Computed values

Ga₅PdY [P4/mmm, tetragonal]
functional: r2SCAN
Ga 4p electron count per atom (filled states): 1.9
occupied Ga 4p band centre relative to E_F: -3.70 eV

Mg₄NiO₅ [C2/m, monoclinic]
functional: rigid-ion Morse (force field)
bulk modulus K: 173 GPa

CCrNb [P4/nmm, tetragonal]
functional: r2SCAN
maximum local moment m_max: 1.96 Bohr magnetons
saturation magnetisation μ_0M_s: 0.00 T
spin polarization ratio at the Fermi energy (absolute value): 0.00 %
ferromagnetic stabilization energy relative to the lowest competing magnetic order: -196 meV per magnetic atom

NiPZr₄ [P4/mcc, tetragonal]
functional: r²SCAN with the coupling to phonons
Sommerfeld coefficient γ (r2SCAN, SOC-corrected where applicable): 18.07 mJ/(mol K²)

CuPPtS₂ [Cmc2₁, orthorhombic], at a temperature of 300 K
functional: r2SCAN
lattice thermal conductivity along the a axis: 23 W m⁻¹ K⁻¹
lattice contribution to the b-axis thermal conductivity: 7.0 W m⁻¹ K⁻¹
κ_ph ∥ c: 16 W m⁻¹ K⁻¹

Ge₂IrLa₃ [Pnma, orthorhombic], (100) slab
functional: PBEsol
work function: 2.96 eV

As₈Ni₃Zr₄ [P-4m2, tetragonal]
functional: r2SCAN
unscreened Drude plasma energy: 4.01 eV
lowest unscreened intraband plasma energy over electric-field directions: 1.95 eV
first (lowest) plasmon energy: 18.99 eV
plasmonic FOM (−Re ε/Im ε) at 633 nm: 0.16
fraction of incident sunlight absorbed by an opaque specimen: 39 %
visible light transmission (VLT) through a 10 nm film: 22 %

AuIn₂La₆ [P-62m, hexagonal]
functional: r2SCAN
bulk modulus K: 36 GPa

Ta2PtSe4S2 [C2/m]
functional: r²SCAN+rVV10
occupied S 3p band centre relative to E_F: -3.89 eV

LiICl2 [P63/mmc]
functional: PBEsol+D4
calculated smallest valence-to-conduction band gap at the same k-point: 0.585 eV

Sc2HfRu3 [P-3m1]
functional: r2SCAN
unscreened Drude plasma energy: 5.94 eV
lowest unscreened intraband plasma energy over electric-field directions: 5.83 eV
first (lowest) plasmon energy: 11.57 eV
fraction of incident sunlight absorbed by an opaque specimen: 43 %
visible light transmission (VLT) through a 10 nm film: 27 %
hyperbolic bandwidth: 0.00 eV

Cu₄HfSe₄ [I-42m, tetragonal], at a temperature of 300 K
functional: r2SCAN
wavenumber below which vibrational modes carry 50% of the heat current: 30 cm-1
wavenumber below which vibrational modes carry 90% of the heat current: 68 cm-1

Ca₃P₄Zn₂ [C2/m, monoclinic], at a temperature of 300 K
functional: r2SCAN
median MFP of heat-carrying phonons: 25 nm
median v_g of heat-carrying phonons: 3.0 km/s
median relaxation time τ of the heat carriers: 7.5 ps

TeZn [P6₄22, hexagonal], biaxial ε_∥ = -1%, (10-10) plane
functional: TASK
remark: doubtful
electron band mass: 0.11 mₑ
lab value: unstrained TeZn (F-43m): electron mass = 0.124 m_e

GaSn₃Sr₂ [Pmm2, orthorhombic]
functional: r2SCAN
Re(ε) at 633 nm: 1.4
optical dielectric constant (imaginary part, 633 nm): 16

Nb3Hg2 [I4/mmm]
functional: LDA
N(E) within ~0.4 eV of E_F: 0.670 states/eV per atom

BeP₂ [P4₁2₁2, tetragonal]
functional: r2SCAN
low-frequency dielectric constant: 8.8

ordered Sr₀.₅Ca₀.₅P [P-62m, hexagonal], Se_P, 4h position, fractional coordinates 1/3, 2/3, 0.31
functional: DD-RSH-CAM
ε(0/+) − E_v: 0.32 eV
donor ionization energy (0/+): 1.02 eV
acceptor ionization energy (−/0): 0.61 eV
E_c − ε(−/0): 0.73 eV

ordered ReS₀.₅Se₀.₅Te [P3m1, trigonal]
functional: PBEsol
remark: doubtful
magnetization M: 0.00 μB per atom

As₂GeLa₆Te₃ [C2/m, monoclinic]
functional: r²SCAN+rVV10
La 5d electron count per atom (filled states): 2.0
La 4f electron count per atom (filled states): 0.2
occupied La 4f band centre relative to E_F: -2.11 eV
Ge 4s electron count per atom (filled states): 1.3
occupied Ge 4s band centre relative to E_F: -7.65 eV
Ge 4p electron count per atom (filled states): 3.0

CdF₆Pd [R-3, rhombohedral], O_F
functional: HSE06
ε(0/+) − E_v: 0.60 eV
donor ionization energy (0/+): 3.48 eV
acceptor ionization energy (−/0): 3.51 eV
E_c − ε(−/0): 0.57 eV

LiP₃Si₂ [Cc, monoclinic]
functional: HSE06
formation energy of the most stable exchange antisite pair: 1.34 eV

FeZr₃ [C2/m, monoclinic]
functional: r2SCAN
root mean square displacement (RMSD) of Zr along the crystallographic a axis at 298 K: 0.085 Å
square root of the b-axis mean-square displacement of Zr at 298 K: 0.087 Å
Zr c-axis RMS displacement at 298 K: 0.087 Å
root mean square displacement (RMSD) of Fe along the crystallographic a axis at 298 K: 0.098 Å
square root of the b-axis mean-square displacement of Fe at 298 K: 0.084 Å
Fe c-axis RMS displacement at 298 K: 0.100 Å

La₃MgSc [C2/m, monoclinic]
functional: r2SCAN
heat of formation: 0.04 eV per atom